Simulation summary

| Compound | Symmetry | Functional | Result |
|---|---|---|---|
| NpIBrF | R3m | r2SCAN+rVV10 shifted to the HSE06 gap | static refractive index n(0) 2.01; high-frequency dielectric constant 4.04; refractive index at 589 nm 2.07; Δn(λ → ∞) 0.006; Δn at 589 nm 0.001; reciprocal dispersive power 21 |
| Rb7Fe2O8 | P21/c | r2SCAN+U shifted to the HSE06 gap | static refractive index n(0) 1.90; high-frequency dielectric constant 3.59; refractive index at 589 nm 1.90; Δn(λ → ∞) 0.053; Δn at 589 nm 0.230; E_onset (direct absorption, α = 1/μm) 1.34 eV |